Calculated properties

- Au5Al in P4/mmm: r²SCAN density of states within about 0.2 eV of the Fermi energy 0.272 states/eV per atom
- TaNb2S2Se4 in P3m1: vdW-DF3-opt1 density of states within about 0.2 eV of the Fermi energy 0.581 states/eV per atom
- RuPt4NiSi4 in Amm2, +1% axial strain along [100] at fixed cross-section: N12 density of states within about 0.2 eV of the Fermi energy 0.487 states/eV per atom
- ScAg2Si2 in I4/mmm: GGA-PBEsol density of states within about 0.2 eV of the Fermi energy 0.274 states/eV per atom, Voigt–Reuss–Hill shear modulus 41.76 GPa, Hill-averaged Young's modulus 111.9 GPa, second-order elastic constant C11 146.7 GPa, second-order elastic constant C12 96.56 GPa, second-order elastic constant C13 93.94 GPa
- Sc2Ge in P4/nmm, (001)-oriented surface, thickness t = 7.4 Å: DFT-LDA density of states within about 0.2 eV of the Fermi energy 0.516 states/eV per atom
- Sn4P5 in C2/m: r²SCAN density of states within about 0.2 eV of the Fermi energy 0.378 states/eV per atom
- MoRhP in P-62m: WC density of states within about 0.2 eV of the Fermi energy 0.456 states/eV per atom
- LaCo2B2 in I4/mmm, biaxial ε_∥ = -3%, (001) plane: GGA-PBEsol density of states within about 0.2 eV of the Fermi energy 0.474 states/eV per atom, free-carrier plasma energy averaged over all directions 3.960 eV, unscreened plasma energy in the basal plane 3.724 eV, Drude plasma frequency for light polarized along c 4.395 eV, direction-averaged ρλ 12.94 10⁻¹⁶ Ω m², bulk resistivity × MFP, basal plane 14.16 10⁻¹⁶ Ω m²
- Y2PdAg in P4/mmm, biaxial ε_∥ = -1%, (110) plane: r²SCAN (remark: doubtful) density of states within about 0.2 eV of the Fermi energy 0.722 states/eV per atom, mean Fermi speed 5.191 10⁵ m/s
- V4As2CN in P-3m1, lattice fixed to that of V4Au2CN: GGA-PBEsol density of states within about 0.2 eV of the Fermi energy 1.033 states/eV per atom
- CaRhAs in P42/mmc: GGA-PBEsol density of states within about 0.2 eV of the Fermi energy 0.662 states/eV per atom
- Ni3Pb4 in R-3m: GGA-PBEsol density of states within about 0.2 eV of the Fermi energy 0.517 states/eV per atom
- CoNi2Al in P4/mmm, lattice fixed to that of CoNi2Ga: PBEsol+SOC density of states within about 0.2 eV of the Fermi energy 1.065 states/eV per atom, largest local magnetic moment (spin contribution) 1.135 μB, largest orbital moment magnitude on any atom 0.085 μB
- MgZnSiAl2 in I4mm, lattice fixed to that of MgZnGaAl2: HSEsol density of states within about 0.2 eV of the Fermi energy 0.347 states/eV per atom
- HfCu4ZnAl2 in P4/mmm: HSE density of states within about 0.2 eV of the Fermi energy 0.243 states/eV per atom
- Ti4FeNi3 in P4/mmm, lattice fixed to that of Ti4FePd3: r²SCAN density of states within about 0.2 eV of the Fermi energy 1.151 states/eV per atom
- ZrVSb, (100)-cut slab, film thickness ~8 Å, plane indexed on the ordered lattice, P replacing the outermost Sb atoms: r²SCAN (remark: doubtful: the cells may be in different spin or electronic states, so their differences needn't come from the stated change) density of states within about 0.2 eV of the Fermi energy 0.684 states/eV per atom
- TiTaNb3 in Fmm2: mBEEF density of states within about 0.2 eV of the Fermi energy 1.581 states/eV per atom
- Ni5GaSe2 in I4/mmm: r2SCAN+rVV10 density of states within about 0.2 eV of the Fermi energy 0.508 states/eV per atom
- Ge3SSe3Te2 in P3m1, biaxial ε_∥ = -3.6%, (0001) plane: rev-vdW-DF2 density of states within about 0.2 eV of the Fermi energy 0.421 states/eV per atom, E_strained − E_unstrained 23.70 meV per atom, mean biaxial stress (tension positive) -5.031 GPa
- Al2In2N2PAs in Pmm2: TM density of states within about 0.2 eV of the Fermi energy 0.243 states/eV per atom
- Sn4SiGe5 in R3m, external pressure of 2 GPa: PBEsol+SOC density of states within about 0.2 eV of the Fermi energy 0.115 states/eV per atom
- TaCo2Al5 in I4/mmm, external pressure of 1.5 GPa: r2SCAN+rVV10 density of states within about 0.2 eV of the Fermi energy 0.152 states/eV per atom
- Nb2MnVPt4 in Cmmm: MS-B86bl density of states within about 0.2 eV of the Fermi energy 0.713 states/eV per atom, DOS spin polarization near E_F -14.03 %, largest local magnetic moment (spin contribution) 3.372 μB